First-principles data

Crystal & Symmetry & Case & Functional & Remark & Result \\
\hline
VGa2Al intermetallic & I-4m2 & - & r²SCAN & - & reflectance (450 nm) 53 %; reflectance (550 nm) 55 %; reflectance (633 nm) 52 %; reflectance (650 nm) 52 % \\
SSe2Sn4Te & R3m & - & PET-MAD-S 1.6 (machine-learned potential) & - & lowest optical phonon at the zone centre (negative if imaginary) 34.68 cm⁻¹ \\
CaLaCu10 intermetallic & Pmmm & - & r²SCAN & - & resistivity times mean free path along worst axis 20.3 ×10⁻¹⁶ Ω m² \\
Ru(0001) (P63/mmc) on Mo(110) (Im-3m), fit 3 & - & - & r2SCAN+rVV10 & - & work of separation 5.53 J/m²; shortest distance across 2.50 Å; contact potential 0.591 eV \\
Pr3NS3 & Pnma & (100) surface, ending in S over Pr & r²SCAN & 4f levels left out & tensile surface stress averaged over directions 1.0 N/m \\
Pb3SSn3Te5 & Cm & - & vdW-DF & - & calculated band gap 0.45 eV \\
TaNb2Au2 intermetallic & I4/mmm & - & r²SCAN & - & unscreened plasma energy of free electrons 4.19 eV; least unscreened plasma energy over polarisations 3.27 eV; lowest plasmon 14.14 eV; sunlight absorbed by an opaque piece 42 %; daylight through a 10 nm film 17 %; width of hyperbolic range 0.00 eV \\
ordered CaS0.25Se0.75 & P4/mmm & using the Sr4SSe3 cell parameters & r²SCAN & - & mean distance to the nearest neighbour 3.052 Å; mean distance from the Ca site to its 6 nearest neighbours 3.112 Å \\